Q: What does r²SCAN give for Ti4Sn2BN (P-3m1)?
A: The Re(ε) at 633 nm is 6.2 and the imaginary part of the dielectric function at 633 nm is 23.

Q: What does r²SCAN give for La3Al3Si2 (Cmcm, No. 63)?
A: The Re(ε) at 633 nm is 1.1 and the imaginary part of the dielectric function at 633 nm is 17.

Task: estimate the r²SCAN result for Y2Ru5SiB2 (P4/mbm, No. 127).
Answer: Re(ε) at 633 nm 3.0 and imaginary part of the dielectric function at 633 nm 13

Q: What does r2SCAN+rVV10 give for La4Sb2PTe (P2/m, No. 10)?
A: The Re(ε) at 633 nm is 8.7 and the imaginary part of the dielectric function at 633 nm is 7.3.

Q: What does r²SCAN give for Mg6IrIn2 (Immm, No. 71)?
A: The Re(ε) at 633 nm is -0.82 and the imaginary part of the dielectric function at 633 nm is 27.

Task: estimate the r²SCAN result for Ba2Pt6ZnP (R-3m, No. 166).
Answer: Re(ε) at 633 nm 6.5 and imaginary part of the dielectric function at 633 nm 17

Q: What does r²SCAN give for Ni4FeS4 (I-42m, No. 121)?
A: The Re(ε) at 633 nm is -6.3 and the imaginary part of the dielectric function at 633 nm is 16.

Q: What does r²SCAN give for Nb2VRu (P4/mmm, No. 123)?
A: The Re(ε) at 633 nm is -2.7 and the imaginary part of the dielectric function at 633 nm is 25.

Task: estimate the r²SCAN result for LaCuIn6 (P4/mmm, No. 123).
Answer: Re(ε) at 633 nm -5.7 and imaginary part of the dielectric function at 633 nm 29

Q: What does r²SCAN give for Sc2Ir5ZnSi2 (P4/mbm, No. 127)?
A: The Re(ε) at 633 nm is 4.9 and the imaginary part of the dielectric function at 633 nm is 18.

Q: What does r²SCAN give for Sr2Rh3PdSb4 (P-4m2, No. 115)?
A: The Re(ε) at 633 nm is -3.9 and the imaginary part of the dielectric function at 633 nm is 8.3.

Q: What does r2SCAN+U give for Sr2CuRuO6 (I4/m)?
A: The Re(ε) at 633 nm is 6.3 and the imaginary part of the dielectric function at 633 nm is 5.9.

Q: What does r²SCAN give for Sr2Pd3CuSb4 (P-4m2)?
A: The Re(ε) at 633 nm is -4.7 and the imaginary part of the dielectric function at 633 nm is 6.6.

Task: estimate the r²SCAN result for ScHfCS (P-3m1, No. 164).
Answer: Re(ε) at 633 nm 7.3 and imaginary part of the dielectric function at 633 nm 7.5

Q: What does r²SCAN give for Ca3PdSn3Ge2 (P-62m, No. 189)?
A: The Re(ε) at 633 nm is -2.6 and the imaginary part of the dielectric function at 633 nm is 22.

Q: What does r²SCAN give for MgPd5As2 (C2/m, No. 12)?
A: The Re(ε) at 633 nm is -4.1 and the imaginary part of the dielectric function at 633 nm is 18.

Task: estimate the r2SCAN+rVV10 result for AcTl2O (P4/nmm, No. 129).
Answer: Re(ε) at 633 nm -0.70 and imaginary part of the dielectric function at 633 nm 18

Task: estimate the r²SCAN result for Ni2PtCu5 (I4/mmm, No. 139).
Answer: Re(ε) at 633 nm -9.8 and imaginary part of the dielectric function at 633 nm 18

Task: estimate the r2SCAN+rVV10 result for PtZr6Br15 (Im-3m, No. 229).
Answer: Re(ε) at 633 nm 5.0 and imaginary part of the dielectric function at 633 nm 4.4

Task: estimate the r²SCAN result for Ti3AuH3 (Pm-3n, No. 223).
Answer: Re(ε) at 633 nm -0.80 and imaginary part of the dielectric function at 633 nm 18

Task: estimate the r²SCAN result for Sc4IrZn3 (P4/mmm, No. 123).
Answer: Re(ε) at 633 nm 0.99 and imaginary part of the dielectric function at 633 nm 16

Q: What does r²SCAN give for LaMg7Ni5 (Imm2)?
A: The Re(ε) at 633 nm is -6.3 and the imaginary part of the dielectric function at 633 nm is 16.

Task: estimate the r²SCAN result for RbZn3F9 (P6/mmm).
Answer: Re(ε) at 633 nm -0.38 and imaginary part of the dielectric function at 633 nm 1.4

Task: estimate the r²SCAN result for alpha-Ga.
Answer: Re(ε) at 633 nm 8.5 and imaginary part of the dielectric function at 633 nm 33

Task: estimate the r²SCAN result for NbNi2Zn (P4/mmm, No. 123).
Answer: Re(ε) at 633 nm -8.8 and imaginary part of the dielectric function at 633 nm 23

Q: What does r²SCAN give for Sc4GeAs3 (Pm-3m)?
A: The Re(ε) at 633 nm is 5.3 and the imaginary part of the dielectric function at 633 nm is 10.

Q: What does r²SCAN give for Ca3RhSn (Fmmm, No. 69)?
A: The Re(ε) at 633 nm is -4.0 and the imaginary part of the dielectric function at 633 nm is 17.

Q: What does r²SCAN give for Au5InGa (P4/mmm, No. 123)?
A: The Re(ε) at 633 nm is -19 and the imaginary part of the dielectric function at 633 nm is 12.

Q: What does r²SCAN give for MnP-type NiGe?
A: The Re(ε) at 633 nm is 1.2 and the imaginary part of the dielectric function at 633 nm is 24.

Task: estimate the r²SCAN result for CaTi4Rh5 (P4/mmm, No. 123).
Answer: Re(ε) at 633 nm 5.5 and imaginary part of the dielectric function at 633 nm 14

Task: estimate the r²SCAN result for Ca2HfZrP4 (P2/m).
Answer: Re(ε) at 633 nm 4.4 and imaginary part of the dielectric function at 633 nm 16

Task: estimate the r²SCAN result for Zr4Rh3Au (Imm2, No. 44).
Answer: Re(ε) at 633 nm 1.2 and imaginary part of the dielectric function at 633 nm 22